Calculated properties

compound & space group & theory & formation energy [eV/atom] \\
\hline
rhombohedral Ag2 La3 Mg7 & R-3m, rhombohedral & r2SCAN & -0.17 \\
trigonal Bi1 Br6 Ni1 Rb1 & P312, trigonal & r²SCAN+U+rVV10 & -1.00 \\
rhombohedral K5 Sn2 & R-3m, rhombohedral & r²SCAN+rVV10 & -0.19 \\
CsRbCd2Bi2 & P4mm & r2SCAN & -0.43 \\